Simulation summary

According to GGA-PBEsol, BaAg2Ge2 (space group #139) has a conventional cell volume of 221.2 Å³ and a number of formula units Z of 2.
At the r²SCAN level, NbZnNO (space group #129) shows a conventional cell volume (8 atoms) of 87.76 Å³.
According to GFN1-xTB (tight binding), In6P5As (space group #156) has a conventional cell volume of 322.1 Å³ and a number of formula units Z of 1.
At the HSE06 level, magnesium metagermanate (space group #155) shows a conventional cell volume (hexagonal axes) of 286.9 Å³, a number of atoms in the cell of 30 and a volume per atom of 9.563 Å³.